We ran r2SCAN+rVV10 on Cs2Rb2BeP2 (space group No. 166) and found that its volume of the unit cell (hexagonal axes, Z = 3) is 786.7 Å³. We ran SevenNet-l3i5 (machine-learned potential) on ZrTiMoO6 (space group No. 1) and found that its unit-cell volume is 99.78 Å³, its number of formula units Z is 1 and its volume per atom is 11.09 Å³. We ran PET-OMAD-S (machine-learned potential) on ordered KTa0.5Nb0.5O3 (space group No. 160) and found that its cell volume V (hexagonal axes) is 381.4 Å³ and its number of atoms in the cell is 30. When WZ indium phosphide is calculated with DFT (PBE), the unit-cell volume is 105.5 Å³, the number of atoms in the cell is 4 and the volume per atom is 26.38 Å³. When ScInGa2O6 (space group No. 8) is calculated with DFT (PBE), the cell volume is 249.3 Å³ and the number of formula units Z is 2. We ran r2SCANh on Mg23AuW7ReO48 (space group No. 1) and found that its unit-cell volume (80 atoms) is 818.4 Å³. When Ta3VMn2 (space group No. 123) is calculated with DFT (r2SCAN), the unit cell volume (Z = 1) is 87.90 Å³. When Mn2CuCoGe2 (space group P-6m2) is calculated with PET-OMat-S (machine-learned potential), the unit cell volume (6 atoms) is 76.77 Å³ and the volume per atom is 12.79 Å³. We ran PBE+U on Rb3V2O2F7 (space group No. 15) and found that its volume of the unit cell is 987.3 Å³ and its number of atoms in the cell is 56. When Ca2Li2STeF2 (space group No. 99) is calculated with vdW-DF3-opt1, the volume of the conventional unit cell (Z = 1) is 138.2 Å³. We ran PET-OMat-S (machine-learned potential) on CrAu2 (space group No. 62) and found that its conventional cell volume is 205.9 Å³, its number of formula units Z is 4 and its volume per atom is 17.16 Å³. When La2Nb2N5 (space group No. 12) is calculated with DFT (r2SCAN), the volume of the conventional unit cell is 263.5 Å³, the number of atoms in the cell is 18 and the volume per atom is 14.64 Å³. When Mg2SnP2 (space group P-3m1) is calculated with r2SCAN+rVV10, the unit cell volume is 108.6 Å³ and the number of formula units Z is 1. When B2 ScIr (space group No. 221) is calculated with DFT (r2SCAN), the conventional cell volume (Z = 1) is 33.20 Å³. When ScPb (space group P21/m) is calculated with PET-OMAD-S (machine-learned potential), the cell volume is 98.06 Å³ and the number of atoms in the cell is 4. We ran PBEsol+U on Sr2UCdO6 (space group Fm-3m) and found that its volume of the unit cell (40 atoms) is 615.0 Å³. When Si2Ge (space group No. 6) is calculated with GFN1-xTB (tight binding), the conventional cell volume is 260.6 Å³ and the number of atoms in the cell is 12. We ran hybrid DFT (HSE06) on CsInWO4BrCl (space group No. 64) and found that its unit cell volume is 1750 Å³ and its number of formula units Z is 8. We ran DFT (r2SCAN) on Y3RhCu3 (space group No. 12) and found that its conventional cell volume (28 atoms) is 565.3 Å³. When KIrTe2 (space group No. 164) is calculated with optB88-vdW, the volume of the conventional unit cell (4 atoms) is 115.3 Å³. We ran BLYP on Ba4Au3Ge20 (space group No. 223) and found that its unit-cell volume (54 atoms) is 1422 Å³. We ran DFT (PBE) on TlIn2 (space group No. 191) and found that its unit cell volume (3 atoms) is 87.91 Å³. When MgHfRuRh (space group No. 216) is calculated with PET-MAD-S 1.6 (machine-learned potential), the cell volume V (16 atoms) is 251.6 Å³. We ran hybrid DFT (HSE06) on CaHfNb2B8 (space group No. 71) and found that its cell volume V is 235.0 Å³ and its number of formula units Z is 2.